DFT results

Compound & Space group & System & Functional & Remark & E_surf [J/m2] \\
\hline
(110) strontium pyroniobate surface & C2/m & 16.9 Å thin film & GGA-PBEsol & - & 0.6 \\
(100) GaHoO3 surface & Pnma & - & r2SCAN+rVV10 & - & 1.8 \\
(101) InRuSc2 surface & P4/mmm & outermost layer a half-occupied layer of Ru, subsurface Sc & r²SCAN & - & 1.6 \\
(130) AlHf3O surface & Cmcm & - & r2SCAN+rVV10 & - & 1.9 \\
AgAlSe2 & R-3m & (10-10) surface, 5.4 Å film & PET-MAD-S 1.6 (machine-learned potential) & - & 0.8 \\
(10-11) Ni2Co3Y surface & P6/mmm & - & r²SCAN & - & 2.1 \\
(112) MnTaP surface & Pnma & - & r²SCAN & - & 1.9 \\
(010) scandium(III) sulfide surface & Fddd & - & r²SCAN & - & 0.6 \\
(110) MoWZr surface & Imma & - & r²SCAN & - & 3.0 \\
(001) IrCa4 surface & I41/amd & 8.1 Å thin film & vdW-DF3-opt2 & doubtful: it includes the strain energy of another functional's geometry & 0.6 \\
(21-34) Ge2TeSe surface & R-3m & - & r2SCAN+rVV10 & - & 0.4 \\
(111) PbBaCl2F2 surface & P4mm & - & r²SCAN & - & 0.4 \\
(20-25) AlGe8As surface & R3m & - & r2SCAN+rVV10 & may be polar & 1.4 \\
Cu2Te2O5Cl2 & P-4 & (110) surface, ending in O over Cl & r²SCAN & - & 0.2 \\
(110) terbium antimonide surface & Fm-3m & outermost layer a half-occupied layer of TbSb, subsurface TbSb & r2SCAN+rVV10 & - & 1.1 \\
TmFe2Si2 & I4/mmm & (101) surface, ending in half a plane of Tm over Fe & r²SCAN & - & 2.1 \\
(101) HfSiAs surface & Pnma & - & r²SCAN & - & 1.2 \\
(010) cesium dimolybdate surface & P-1 & - & r²SCAN & - & 0.2 \\
L11 PtCu & R-3m & (02-21) surface & r²SCAN & - & 1.9 \\
(011) SnTaTi6O surface & Pmn21 & - & r²SCAN & - & 2.0 \\
Zn4Zr3TiN8 & P3m1 & (21-30) surface & r²SCAN & - & 1.8 \\
(221) antiperovskite AlCe3N surface & - & - & r²SCAN & - & 1.2 \\
AsTe & Fm-3m & (111) surface, ending in half a plane of Te over As & r2SCAN+rVV10 & - & 0.5 \\
(21-31) Fe2P-type Pt2Ge surface & P-62m & - & r²SCAN & - & 1.3 \\
(0001) In4Rh3 surface & R-3m & 7.2 Å thin film & LDA (VWN) & doubtful: it includes the strain energy of another functional's geometry & 1.2 \\
(100) Be2TeSe surface & P-4m2 & - & r2SCAN+rVV10 & - & 0.6 \\
(110) MoNb2Ti surface & Fm-3m & 11.3 Å thin film & r2SCAN+SOC & doubtful: it includes the strain energy of another functional's geometry & 2.3 \\
(20-1) Co2Fe13 surface & C2/m & - & r²SCAN & - & 2.7 \\
HfNi4Zn & F-43m & (100) surface, no spin & r²SCAN & - & 2.3 \\
(111) RhLaGe2 surface & Cmcm & - & r²SCAN & - & 1.1 \\
(001) Ca4GeSe5 surface & P21/m & - & r2SCAN+rVV10 & - & 0.3 \\
(110) indium(III) sulfide surface & Imm2 & 11.2 Å thin film & PBEsol+D3(BJ) & doubtful: it includes the strain energy of another functional's geometry & 0.6 \\